Simulation summary

At the DFT-r2SCAN level, the 237Np Mössbauer resonance in Ac2NpO6 [Pnnm, orthorhombic] shows a Np isomer shift relative to NpAl2 of -62 mm/s.
At the DFT-r2SCAN level, the 237Np Mössbauer resonance in Br6KNpPu [P-31c, trigonal] shows a Np isomer shift relative to NpAl2 of 34 mm/s.